First-principles data

cesium indium bismuth hydride (Cs2InBiH2) (space group Imm2) by G0W0 with spin-orbit coupling → calculated VBM–CBM gap 1.91 eV
lithium calcium hafnium nitride (Li2Ca5Hf10N16) (space group R-3m) by r2SCAN+rVV10 → lowest plasma energy Ep over electric-field directions 0.07 eV, planar-surface αs 57 %, −Re(ε)/Im(ε) at a wavelength of 633 nm 0.00, reflectivity R(λ = 633 nm) 18 %, luminous transmittance in daylight (10 nm film) 88 %, reflectance difference between polarizations at 633 nm 35 points